Crystal, Space group, Method, Result
NiPt2Mo, P4/mmm, r2SCAN+rVV10, unit cell volume (4 atoms) 56.54 Å³
WPtNi2, I-4m2, EAM (force field), unit cell volume (8 atoms) 104.7 Å³; volume per atom 13.08 Å³
Ti4HfS10, P-3m1, r2SCAN+D3(BJ), unit cell volume (15 atoms) 295.2 Å³
VSTe, P3m1, r2SCAN+rVV10, unit cell volume (6 atoms) 135.4 Å³
NaLaRu4As4, Cmmm, r2SCAN meta-GGA, unit-cell volume (20 atoms) 372.8 Å³; volume per atom 18.64 Å³
Sb2S3, R-3m, SevenNet-l3i5+D3(BJ) (machine-learned potential), volume of the conventional unit cell (hexagonal axes) 345.6 Å³; number of atoms in the cell 15
UB2C, Pmma, GGA-PBEsol, volume of the unit cell (Z = 2) 83.66 Å³; volume per atom 10.46 Å³
Pm2GeO5, P2_1/c, r2SCAN meta-GGA, unit cell volume (Z = 4) 455.0 Å³
CaSb2S3O, Cm, DFT-LDA, cell volume V (14 atoms) 321.4 Å³; volume per atom 22.96 Å³
BaAgGaSn2, I4mm, WC, cell volume 260.7 Å³; number of formula units Z 2
epsilon-Cu3Sn, Pmmn, r2SCAN meta-GGA, cell volume 112.2 Å³; number of formula units Z 2
Cs2Pt (cesium platinide), P6_3/mmc, optB88-vdW, cell volume V 233.7 Å³; number of atoms in the cell 6
LaThGeAs, P4/mmm, r2SCAN meta-GGA, unit cell volume (Z = 1) 115.5 Å³
MoW2Ta, Fm-3m, r2SCAN+SOC, unit cell volume 260.2 Å³; number of formula units Z 4; volume per atom 16.26 Å³
MnO(OH)2 (manganese(IV) oxyhydroxide), P-1, r2SCAN+U, volume of the conventional unit cell 99.60 Å³; number of formula units Z 2
Ga2In3As5, Imm2, PET-MAD-S 1.6 (machine-learned potential), unit cell volume 522.0 Å³; number of formula units Z 2